Calculations on Mo on N's site in MgMoN2 (space group P63/mmc) with r²SCAN with HSE06 band edges yield a number of unpaired electrons in the +1 charge state of 2, a number of unpaired electrons in the 0 charge state of 1, a number of unpaired electrons in the -1 charge state of 0.00 and a number of unpaired electrons in the -2 charge state of 1.
Calculations on Si on the As site (Si_As) in tetragonal As2O5 (crystallographic site 4a located at 0.72, 0.72, 0) with r²SCAN with HSE06 band edges (remark: further charges may be stable) yield a number of unpaired electrons in the 0 charge state of 1 and a number of unpaired electrons in the -1 charge state of 0.00.
Calculations on the H interstitial (H_i) in Sm(SeO3)Cl (space group Pnma, #62) with r²SCAN with HSE06 band edges yield a number of unpaired electrons in the +1 charge state of 0.00, a number of unpaired electrons in the 0 charge state of 1 and a number of unpaired electrons in the -1 charge state of 0.00.
With r²SCAN with HSE06 band edges, we obtain for Si on the N site (Si_N) in K3P6N11 (space group P4132, #213) (Wyckoff position 12d at (0.12, 0.2, 0.45)) a number of unpaired electrons in the +2 charge state of 1, a number of unpaired electrons in the +1 charge state of 0.00, a number of unpaired electrons in the 0 charge state of 1 and a number of unpaired electrons in the -1 charge state of 0.00.
Calculations on O on P's site in Mg2Si2As3P (space group C2) with r²SCAN with HSE06 band edges yield a number of unpaired electrons in the +1 charge state of 0.00, a number of unpaired electrons in the 0 charge state of 1 and a number of unpaired electrons in the -1 charge state of 0.00.
Calculations on P on the S site (P_S) in Hf2N2S (space group Immm, #71) with r²SCAN with HSE06 band edges yield a number of unpaired electrons in the +1 charge state of 0.00, a number of unpaired electrons in the 0 charge state of 1 and a number of unpaired electrons in the -1 charge state of 0.00.
Calculations on a N vacancy defect (v_N) in Ca4GeN4 (space group P21/c, #14) (crystallographic site 4e, x/a = 0.09, y/b = 0.75, z/c = 0.51) with r²SCAN with HSE06 band edges (remark: further charges may be stable) yield a number of unpaired electrons in the +3 charge state of 0.00, a number of unpaired electrons in the +2 charge state of 1 and a number of unpaired electrons in the +1 charge state of 0.00.
With r²SCAN+rVV10 with HSE06 band edges, we obtain for Cl vacancy in C17H17ClN2O3 (space group P-1) (remark: Its formation energy is below zero at every Fermi level, so either the crystal takes up this defect in bulk, or a competing phase that would limit it isn't listed) a number of unpaired electrons in the 0 charge state of 1 and a number of unpaired electrons in the -1 charge state of 0.00.
Calculations on Al on Si's site in Ca2SiS4 (space group Pnma) with r²SCAN with HSE06 band edges yield a number of unpaired electrons in the +1 charge state of 0.00, a number of unpaired electrons in the 0 charge state of 1 and a number of unpaired electrons in the -1 charge state of 0.00.
With r²SCAN with HSE06 band edges, we obtain for interstitial Ti (Ti_i) in Ba4Ti3O10 (space group Fmm2, #42) (remark: further charges may be stable) a number of unpaired electrons in the +4 charge state of 0.00 and a number of unpaired electrons in the +3 charge state of 1.
With r²SCAN with HSE06 band edges, we obtain for Li on the Sr site (Li_Sr) in Sr6Sc2Al4O15 (space group C2, #5) (4c site (0.17, 0.53, 0.5)) a number of unpaired electrons in the +1 charge state of 0.00, a number of unpaired electrons in the 0 charge state of 1 and a number of unpaired electrons in the -1 charge state of 0.00.
Calculations on Cl on O's site in BaTi2O5 (space group Pnma) (site 4c at 0.1 0.25 0.92) with r²SCAN with HSE06 band edges (remark: further charges may be stable) yield a number of unpaired electrons in the +1 charge state of 0.00 and a number of unpaired electrons in the 0 charge state of 1.
Calculations on antisite Ti on the Sr sublattice (Ti_Sr) in SrTiN2 (space group P4/nmm, #129) with r²SCAN with HSE06 band edges (remark: further charges may be stable) yield a number of unpaired electrons in the +2 charge state of 0.00 and a number of unpaired electrons in the +1 charge state of 1.
With r²SCAN with HSE06 band edges, we obtain for F on the Se site (F_Se) in Cu3Ga3SiSe8 (space group P-4, #81) (4h site at (0.25, 0.25, 0.39)) a number of unpaired electrons in the +1 charge state of 0.00, a number of unpaired electrons in the 0 charge state of 1 and a number of unpaired electrons in the -1 charge state of 0.00.
With r²SCAN with HSE06 band edges, we obtain for antisite S on the Zn sublattice (S_Zn) in ZnBe2S3 (space group Fdd2, #43) a number of unpaired electrons in the +2 charge state of 0.00, a number of unpaired electrons in the +1 charge state of 1, a number of unpaired electrons in the 0 charge state of 0.00, a number of unpaired electrons in the -1 charge state of 1 and a number of unpaired electrons in the -2 charge state of 0.00.
Calculations on a S vacancy defect (v_S) in LaOS (space group Cmce, #64) with r²SCAN with HSE06 band edges yield a number of unpaired electrons in the 0 charge state of 0.00, a number of unpaired electrons in the -1 charge state of 1 and a number of unpaired electrons in the -2 charge state of 0.00.